Formula	Symmetry	Case	Functional	Remark	Number of unpaired electrons (q = +1)	Number of unpaired electrons (q = 0)
Sr3CaHf4O12	#6	La_Ca	r2SCAN with HSE06 band edges	further charges may be stable	0.00	1